DFT results

compound  symmetry  case  functional  result  experiment
tetragonal Ag₂InSbSe₄  I4̄m2, no. 119  -  r²SCAN  lattice constant a 5.656 Å; lattice constant c 11.55 Å; density 6.908 g/cm³; mean distance to the nearest neighbour 2.814 Å; shortest distance from Ag to its first shell of neighbours 2.828 Å; longest distance from Ag to its first shell of neighbours 2.984 Å  -
Ruddlesden-Popper Sr2TiO4  I4/mmm  +3% uniaxial strain along [110]  GGA-PBEsol  lattice constant a 3.922 Å; lattice constant c 12.43 Å; density 4.991 g/cm³; mean distance to the nearest neighbour 2.103 Å; shortest distance from Sr to its first shell of neighbours 2.450 Å; longest distance from Sr to its first shell of neighbours 2.828 Å  unstrained Sr2TiO4 (I4/mmm): density = 4.7 g/cm³; unstrained Sr2TiO4 (K2NiF4 type, I4/mmm): a = 3.886, c = 12.597 Å
monoclinic Ba₅YC₆  C2/m, no. 12  -1.5% uniaxial deformation along [010]  GGA-PBEsol  lattice constant a 6.867 Å; lattice constant b 11.90 Å; lattice constant c 6.994 Å; density 5.255 g/cm³; mean distance to the nearest neighbour 2.581 Å; shortest distance from C to its first shell of neighbours 2.374 Å  -
rhombohedral Sn₈Si₇C  R3m, no. 160  -  r²SCAN  lattice constant a 4.166 Å; lattice constant c 82.34 Å; density 4.662 g/cm³; mean distance to the nearest neighbour 2.480 Å  -
chalcopyrite CuGaS₂  -  -  HSE  lattice constant a 5.361 Å; lattice constant c 10.53 Å; density 4.333 g/cm³; mean distance to the nearest neighbour 2.299 Å; shortest distance from S to its first shell of neighbours 2.290 Å; longest distance from S to its first shell of neighbours 2.325 Å  a = 5.35 Å (chalcopyrite, 300 K), density = 4.35 g/cm³ (chalcopyrite)
monoclinic TaCl₃  C2/m, no. 12  -  r²SCAN  lattice constant a 6.202 Å; lattice constant b 9.874 Å; lattice constant c 6.625 Å; cell angle β 105.71 degrees  -
tetragonal Sr₂CuCrO₃S  P4/nmm, no. 129  -  r²SCAN  lattice constant a 3.898 Å; lattice constant c 15.42 Å  -
AsSeCl  P3m1  at 2 GPa  HSE06+D3  lattice constant a 3.654 Å; lattice constant c 5.855 Å; density 4.644 g/cm³; mean distance to the nearest neighbour 2.596 Å; shortest distance from Se to its first shell of neighbours 2.553 Å; longest distance from Se to its first shell of neighbours 2.553 Å  -